Computed values

Calculations on La2Rh2In (P4/mbm, No. 127) with DFT (r2SCAN) yield a unit cell volume of 233.9 Å³ and a number of formula units Z of 2.

With PET-MAD-S 1.6 (machine-learned potential), we obtain for B33 HfPt (Cmcm, No. 63) a unit cell volume of 149.0 Å³, a number of formula units Z of 4 and a volume per atom of 18.62 Å³.

With vdW-DF-cx, we obtain for Zr2Co3Al (R-3m, No. 166) a unit cell volume (hexagonal axes, 18 atoms) of 251.8 Å³ and a volume per atom of 13.99 Å³.

Calculations on Ba2Pd (R-3m) with DFT (r2SCAN) yield a unit cell volume (hexagonal axes, 9 atoms) of 417.2 Å³ and a volume per atom of 46.35 Å³.

Calculations on Pb3NiO4 (R-3c, No. 167) with MACE-MPA-0 (machine-learned potential) yield a unit cell volume (hexagonal axes, 48 atoms) of 812.7 Å³.

With DFT (r2SCAN), we obtain for Cs2SnSe3 (C2/m, No. 12) a unit cell volume of 988.3 Å³, a number of atoms in the cell of 24 and a volume per atom of 41.18 Å³.

Calculations on SrPbCuO3 (C2/c, No. 15) with MACE-MPA-0 (machine-learned potential) yield a unit cell volume of 366.1 Å³, a number of formula units Z of 4 and a volume per atom of 15.25 Å³.

Calculations on Ca2YPd (Pnma, No. 62) with DFT (r2SCAN) yield a unit cell volume (16 atoms) of 486.7 Å³.

Calculations on Na3CuCl4 (I-42m, No. 121) with hybrid DFT (HSE06) yield a unit cell volume (16 atoms) of 433.3 Å³.

Calculations on Cd3MgS2Se2 (R3m, No. 160) with DFT (r2SCAN) yield a unit cell volume (hexagonal axes) of 633.8 Å³ and a number of formula units Z of 3.

Calculations on KRbPdO2 (C2/m, No. 12) with DFT-PBEsol yield a unit cell volume of 334.7 Å³ and a number of atoms in the cell of 20.

Calculations on TbNb2Fe9 (R-3m, No. 166) with DFT (r2SCAN) yield a unit cell volume (hexagonal axes) of 504.4 Å³ and a number of atoms in the cell of 36.

With DFT-PBEsol, we obtain for Zr6CN2 (P-31m, No. 162) a unit cell volume of 145.8 Å³ and a number of formula units Z of 1.

Calculations on Zr6FeS2 (P-62m, No. 189) with MACE-MPA-0 (machine-learned potential) yield a unit cell volume of 165.1 Å³ and a number of formula units Z of 1.

Calculations on Ba2Au3Sn4As (P-4m2, No. 115) with hybrid DFT (HSE06) yield a unit cell volume (10 atoms) of 266.4 Å³.

Calculations on Ag5Au2 (I4/mmm, No. 139) with MACE-MPA-0 (machine-learned potential) yield a unit cell volume of 252.1 Å³ and a number of atoms in the cell of 14.

Calculations on RbCs2OCl (P4/mbm, No. 127) with PBEsol+D3(BJ) yield a unit cell volume (Z = 2) of 315.5 Å³.

Calculations on CdP2 (Pna21) with DFT (r2SCAN) yield a unit cell volume of 280.2 Å³, a number of formula units Z of 4 and a volume per atom of 23.35 Å³.

Calculations on Y2Ni2Sn (Immm, No. 71) with DFT (r2SCAN) yield a unit cell volume of 198.4 Å³, a number of atoms in the cell of 10 and a volume per atom of 19.84 Å³.

Calculations on BaCaAsI (Pmm2) with SCAN yield a unit cell volume of 190.4 Å³ and a number of formula units Z of 1.

With r²SCAN+SOC, we obtain for Rb2AuI (Cmcm, No. 63) a unit cell volume of 695.6 Å³, a number of formula units Z of 4 and a volume per atom of 43.47 Å³.

Calculations on Na2Hg2CaBi2 (R-3m, No. 166) with DFT (r2SCAN) yield a unit cell volume (hexagonal axes, Z = 3) of 630.7 Å³.

With DFT-PBE, we obtain for Al3Cu (Pm-3m, No. 221) a unit cell volume of 60.72 Å³ and a number of formula units Z of 1.

With DFT (r2SCAN), we obtain for SrLa8Ir4 (I4/m) a unit cell volume (Z = 2) of 937.0 Å³.

With vdW-DF-cx, we obtain for MgGeSe2 (P4/mmm, No. 123) a unit cell volume (Z = 1) of 87.80 Å³ and a volume per atom of 21.95 Å³.

Calculations on ScAsO3 (R3m) with DFT (LDA) yield a unit cell volume (hexagonal axes, 15 atoms) of 207.3 Å³.

Calculations on β-ZrSi (Cmcm, No. 63) with hybrid DFT (HSE06) yield a unit cell volume of 139.5 Å³ and a number of atoms in the cell of 8.

Calculations on stannite Cu2HgSiTe4 (I-42m, No. 121) with hybrid DFT (HSE06) yield a unit cell volume of 451.1 Å³ and a number of atoms in the cell of 16.

Calculations on Ta3Mo2Fe (P4/mmm, No. 123) with PET-OMat-S (machine-learned potential) yield a unit cell volume (Z = 1) of 96.49 Å³.

Calculations on ZrTaC2 (I41/amd) with DFT (r2SCAN) yield a unit cell volume of 191.7 Å³ and a number of atoms in the cell of 16.

Calculations on Sr2Al2O5 (Ima2, No. 46) with DFT (r2SCAN) yield a unit cell volume (36 atoms) of 447.1 Å³.

With GFN1-xTB (tight binding), we obtain for Si2CGe (Pmn21) a unit cell volume of 136.1 Å³ and a number of atoms in the cell of 8.